ZnVF6 in C2/m was studied in r²SCAN+U, where its effective DOS N<sub>v</sub> (T = 300 K) equals 2.1e+21 cm^-3, its energy separation to the next valence band of the same spin equals 1.87 eV and its magnitude of the VBM offset between spin channels equals 1.93 eV.
Within DFT-r2SCAN, Rb<sub>4</sub>SrPu<sub>3</sub>O<sub>12</sub> in Im-3m, No. 229 is found to have an effective DOS N<sub>v</sub> (T = 300 K) of 3.5e+19 cm^-3, an energy separation to the next valence band of the same spin of 0.26 eV and a magnitude of the VBM offset between spin channels of 1.22 eV.
Within r²SCAN+U+rVV10, CsNiVBr6 in C2 is found to have an effective DOS N<sub>v</sub> (T = 300 K) of 7.2e+20 cm^-3, an energy separation to the next valence band of the same spin of 0.04 eV and a magnitude of the VBM offset between spin channels of 0.22 eV.
Within DFT-r2SCAN, Cs3TiF8 in Cmcm is found to have an effective DOS N<sub>v</sub> (T = 300 K) of 7.8e+20 cm^-3, an energy separation to the next valence band of the same spin of 0.04 eV and a magnitude of the VBM offset between spin channels of 0.27 eV.
FrEuI<sub>3</sub> in Cmcm, No. 63 was studied in r²SCAN+rVV10, where its effective DOS N<sub>v</sub> (T = 300 K) equals 2.5e+21 cm^-3, its energy separation to the next valence band of the same spin equals 0.00 eV and its magnitude of the VBM offset between spin channels equals 2.68 eV.
Within r²SCAN+U, Co<sub>3</sub>Ti<sub>3</sub>Te<sub>2</sub>O<sub>16</sub> in Cm, No. 8 is found to have an effective DOS N<sub>v</sub> (T = 300 K) of 2.6e+20 cm^-3, an energy separation to the next valence band of the same spin of 0.15 eV and a magnitude of the VBM offset between spin channels of 0.05 eV.
CoMnSeO<sub>6</sub> in C2/c, No. 15 was studied in r²SCAN+U, where its effective DOS N<sub>v</sub> (T = 300 K) equals 1.7e+20 cm^-3, its energy separation to the next valence band of the same spin equals 0.00 eV and its magnitude of the VBM offset between spin channels equals 0.14 eV.
Within r²SCAN+U, In₂UBr₄Cl₂ in C2/m is found to have an effective DOS N<sub>v</sub> (T = 300 K) of 1.2e+20 cm^-3, an energy separation to the next valence band of the same spin of 0.01 eV and a magnitude of the VBM offset between spin channels of 0.33 eV.
C6H22CuN4O8 in P-1 was studied in r²SCAN+rVV10, where its effective DOS N<sub>v</sub> (T = 300 K) equals 1e+21 cm^-3, its energy separation to the next valence band of the same spin equals 0.98 eV and its magnitude of the VBM offset between spin channels equals 0.49 eV.
Fe<sub>5</sub>O<sub>8</sub> in C2/m, No. 12 was studied in r²SCAN+U, where its effective DOS N<sub>v</sub> (T = 300 K) equals 1.6e+20 cm^-3, its energy separation to the next valence band of the same spin equals 0.28 eV and its magnitude of the VBM offset between spin channels equals 0.32 eV.
Within DFT-r2SCAN, CsPuRuO<sub>6</sub> in P-1, No. 2 is found to have an effective DOS N<sub>v</sub> (T = 300 K) of 1.7e+20 cm^-3, an energy separation to the next valence band of the same spin of 0.25 eV and a magnitude of the VBM offset between spin channels of 0.29 eV.
Within DFT-r2SCAN, Sr2Am(PO4)2 in R-3m is found to have an effective DOS N<sub>v</sub> (T = 300 K) of 2.6e+21 cm^-3 and an energy separation to the next valence band of the same spin of 0.00 eV.
Within r²SCAN+U, Ca<sub>5</sub>Cr<sub>3</sub>O<sub>13</sub> in P1, No. 1 is found to have an effective DOS N<sub>v</sub> (T = 300 K) of 1e+21 cm^-3, an energy separation to the next valence band of the same spin of 0.00 eV and a magnitude of the VBM offset between spin channels of 0.13 eV.
CrTiSnO<sub>6</sub> in P4<sub>2</sub>nm, No. 102 was studied in r²SCAN+U, where its effective DOS N<sub>v</sub> (T = 300 K) equals 9.4e+19 cm^-3, its energy separation to the next valence band of the same spin equals 0.00 eV and its magnitude of the VBM offset between spin channels equals 0.24 eV.
NiGe(BO<sub>3</sub>)<sub>2</sub> in R-3, No. 148 was studied in r²SCAN+U, where its effective DOS N<sub>v</sub> (T = 300 K) equals 3.3e+20 cm^-3, its energy separation to the next valence band of the same spin equals 0.16 eV and its magnitude of the VBM offset between spin channels equals 0.13 eV.
Within r²SCAN+rVV10, Cs2BaUSe4 in P2/m is found to have an effective DOS N<sub>v</sub> (T = 300 K) of 9.8e+19 cm^-3, an energy separation to the next valence band of the same spin of 0.28 eV and a magnitude of the VBM offset between spin channels of 0.93 eV.
KBaVF<sub>6</sub> in P3m1, No. 156 was studied in r²SCAN+U, where its effective DOS N<sub>v</sub> (T = 300 K) equals 1.4e+21 cm^-3 and its energy separation to the next valence band of the same spin equals 0.02 eV.
La2CoFeO6 in R-3 was studied in r²SCAN+U, where its effective DOS N<sub>v</sub> (T = 300 K) equals 1.1e+20 cm^-3, its energy separation to the next valence band of the same spin equals 0.04 eV and its magnitude of the VBM offset between spin channels equals 0.31 eV.
NaZnCrO<sub>4</sub> in I-4, No. 82 was studied in r²SCAN+U, where its effective DOS N<sub>v</sub> (T = 300 K) equals 4e+20 cm^-3, its energy separation to the next valence band of the same spin equals 1.96 eV and its magnitude of the VBM offset between spin channels equals 2.09 eV.
Rb<sub>2</sub>KMnF<sub>6</sub> in I4/m, No. 87 was studied in r²SCAN+U, where its effective DOS N<sub>v</sub> (T = 300 K) equals 1e+21 cm^-3, its energy separation to the next valence band of the same spin equals 1.76 eV and its magnitude of the VBM offset between spin channels equals 2.24 eV.